First-principles data

When calcium silver fluoride (CaAgF₃) (No. 62) is calculated with DFT-r2SCAN, the first-order pressure coefficient of the electronic gap is -5.8 meV/GPa, the calculated volume deformation potential of the band gap aV is 0.40 eV, the calculated derivative of the smallest direct gap with respect to ln V is 0.32 eV and the bulk modulus (K) is 68.4 GPa.
We ran MACE-MPA-0 (machine-learned potential) on Au₅Pb intermetallic (No. 155) (remark: without LO-TO splitting) and found that its highest Γ-point phonon frequency is 117 cm-1.
When the (100) surface of CsCrP2O7 (P21/c) (ending in O over O) is calculated with r2SCAN+U, the local magnetic moment of the topmost Cr atoms is 2.36 μ_B.
We ran r2SCAN+SOC on holes in BaSr(SeO4)2 (R-3) (remark: The holes are so heavy that they may hop rather than move in bands, which the calculation assumes) and found that its Seebeck coefficient at 300 K and a carrier concentration of 1e+18 cm⁻³ is 745 μV/K, its Seebeck coefficient at 300 K and a carrier concentration of 1e+19 cm⁻³ is 547 μV/K, its Seebeck coefficient at 300 K and a carrier concentration of 1e+20 cm⁻³ is 353 μV/K and its Seebeck coefficient at 300 K and a carrier concentration of 1e+21 cm⁻³ is 179 μV/K.